{"formula": "I4/m Ti5Se4(100) on Fm-3m PbS(110)", "xc": "r2SCAN+rVV10", "shortest interfacial contact distance [angstrom]": 2.35}
{"formula": "tetragonal WSi2(110)/cubic SiGe(110), coincidence cell 2", "xc": "r2SCAN+rVV10", "shortest interfacial contact distance [angstrom]": 2.40, "dipole-induced potential shift at the interface [eV]": -0.692}
{"formula": "orthorhombic CsS(010)/cubic Si(111)", "xc": "r2SCAN+rVV10", "shortest interfacial contact distance [angstrom]": 2.23}
{"formula": "cubic Ir(111)/cubic SrTe(100)", "xc": "r2SCAN+rVV10", "shortest interfacial contact distance [angstrom]": 2.74, "dipole-induced potential shift at the interface [eV]": 2.55}
{"formula": "cubic Al(111)/rhombohedral MgPSe3(0001)", "xc": "r2SCAN+rVV10", "shortest interfacial contact distance [angstrom]": 2.42, "dipole-induced potential shift at the interface [eV]": -0.862}
{"formula": "orthorhombic TaB(010)/SiC(110) [F-43m]", "xc": "r2SCAN+rVV10", "shortest interfacial contact distance [angstrom]": 2.11, "dipole-induced potential shift at the interface [eV]": -0.65}
{"formula": "P3221 SiO2(01-11) on I-42d ZnSnAs2(110)", "xc": "r2SCAN+rVV10", "shortest interfacial contact distance [angstrom]": 1.79}
{"formula": "Fddd BaAu2P4(001) on C2/c Y2SiO5(20-1)", "xc": "r2SCAN+rVV10", "shortest interfacial contact distance [angstrom]": 1.63}
{"formula": "hexagonal Si3N4(10-10)/cubic Si(100), coincidence cell 2", "xc": "r2SCAN+rVV10", "shortest interfacial contact distance [angstrom]": 1.82}
{"formula": "Fd-3m ZnGa2O4(100) on Fdd2 Sr3P4(110)", "xc": "r2SCAN+rVV10", "shortest interfacial contact distance [angstrom]": 2.29}
{"formula": "cubic TiW(111) [bcc (111)]/cubic Li3Sb(111)", "xc": "r2SCAN+rVV10", "shortest interfacial contact distance [angstrom]": 2.58, "dipole-induced potential shift at the interface [eV]": 1.34}
{"formula": "orthorhombic Ni2Si(100)/monoclinic Lu2Si2O7(110)", "xc": "r2SCAN+rVV10", "shortest interfacial contact distance [angstrom]": 1.93, "dipole-induced potential shift at the interface [eV]": 0.72}
{"formula": "cubic Cu(100)/tetragonal CaWO4(001)", "xc": "r2SCAN+rVV10", "shortest interfacial contact distance [angstrom]": 2.09, "dipole-induced potential shift at the interface [eV]": 0.804}
{"formula": "tetragonal CuAlS2(110)/cubic Cu2O(110)", "xc": "r2SCAN+rVV10", "shortest interfacial contact distance [angstrom]": 1.79}
{"formula": "tetragonal YSi2(101)/tetragonal Cu2ZnGeS4(110)", "xc": "r2SCAN+rVV10", "shortest interfacial contact distance [angstrom]": 2.26, "dipole-induced potential shift at the interface [eV]": -1.66}
{"formula": "cubic LuMg(100)/tetragonal Ga2AsP(001) [zincblende (100)]", "xc": "r2SCAN+rVV10", "shortest interfacial contact distance [angstrom]": 2.60, "dipole-induced potential shift at the interface [eV]": -0.94}
{"formula": "P6/mmm YB2(10-10) on Fm-3m Cu(111), fit 3", "xc": "r2SCAN+rVV10", "shortest interfacial contact distance [angstrom]": 1.91, "work function difference (YB2 minus Cu) [eV]": 0.0796}
{"formula": "monoclinic Ga4GeO8(001)/cubic C(110)", "xc": "r2SCAN+rVV10", "shortest interfacial contact distance [angstrom]": 1.38}
{"formula": "hexagonal Re(0001)/GaSe(0001) [P6_3/mmc]", "xc": "r2SCAN+rVV10", "shortest interfacial contact distance [angstrom]": 2.61, "dipole-induced potential shift at the interface [eV]": 0.640}
{"formula": "cubic CoAl(100)/orthorhombic Cu2HgSiS4(010)", "xc": "r2SCAN+rVV10", "shortest interfacial contact distance [angstrom]": 2.13, "dipole-induced potential shift at the interface [eV]": -0.68}
{"formula": "cubic PrPt2(100)/tetragonal WO3(001)", "xc": "r2SCAN+rVV10", "shortest interfacial contact distance [angstrom]": 2.36, "dipole-induced potential shift at the interface [eV]": -3.34}
{"formula": "orthorhombic WTe2(001)/cubic NaI(110)", "xc": "r2SCAN+rVV10", "shortest interfacial contact distance [angstrom]": 3.44, "dipole-induced potential shift at the interface [eV]": -0.12}
{"formula": "cubic ZnAl2O4(111)/orthorhombic ScAlN2(100) [wurtzite (11-20)]", "xc": "r2SCAN+rVV10", "shortest interfacial contact distance [angstrom]": 1.75}
{"formula": "tetragonal ZrH2(101)/trigonal Ba5Ta4O15(0001)", "xc": "r2SCAN+rVV10", "shortest interfacial contact distance [angstrom]": 2.87, "dipole-induced potential shift at the interface [eV]": 1.51}